Simulation summary

Au1 Cd1 Sb1 (F-43m, no. 216), recoil-free γ-ray resonance absorption by gold-197 / DFT-r2SCAN / electric quadrupole splitting at the gold nucleus 0.00 mm/s